Calculated properties

Ca₂Y₄Pt₅Au (I4/mmm) by revTPSS (remark: doubtful: it includes the strain energy of another functional's geometry) => mixing enthalpy with respect to P4/mmm CaY₂Au₃ and P4/mmm CaY₂Pt₃ 9.468 meV per atom